Computed values

Calculations on intermetallic Na$_{2}$PtZn (P4/mmm) with SevenNet-l3i5 (machine-learned potential) yield a unit-cell volume of 79.69 Å³ and a number of formula units Z of 1.